Calculated properties

compound	space group	system	method	absolute Seebeck coefficient S(T = 300 K) at doping level N = 1e+18 cm⁻³ [μV K⁻¹]	absolute Seebeck coefficient S(T = 300 K) at doping level N = 1e+19 cm⁻³ [μV K⁻¹]	absolute Seebeck coefficient S(T = 300 K) at doping level N = 1e+20 cm⁻³ [μV K⁻¹]	absolute Seebeck coefficient S(T = 300 K) at doping level N = 1e+21 cm⁻³ [μV K⁻¹]
CaLa2PtO6	P21/c	electrons	r2SCAN+SOC	-716	-518	-323	-143